| formula | symmetry | system | functional | result |
|---|---|---|---|---|
| ErVO$_{3}$ (erbium vanadium oxide) | No. 62 | - | r2SCAN | theoretical density 8.05 g/cm^3; E$_{compound}$ − E$_{competing}$ phases -35 meV atom⁻¹ |
| CoNi$_{3}$Si$_{4}$ (cobalt nickel silicide) | No. 11 | neutral Co monovacancy (VCo), Co-rich conditions | r2SCAN | defect formation energy 1.9 eV |